## Hf2Se3S [Cm]
PBE+D3(BJ) results
unit cell volume: 283.0 Å³
number of formula units Z: 2

## dyscrasite (Ag3Sb) [Pmm2]
MACE-MPA-0 (machine-learned potential) results
conventional cell volume: 80.94 Å³
number of atoms in the cell: 4

## lithium cyanide [Pnma]
PET-OMat-S+D3(BJ) (machine-learned potential) results
unit cell volume: 186.1 Å³
number of formula units Z: 4

## baddeleyite-type TiO2 [P21/c]
DFT (PBEsol) results
cell volume V (12 atoms): 114.5 Å³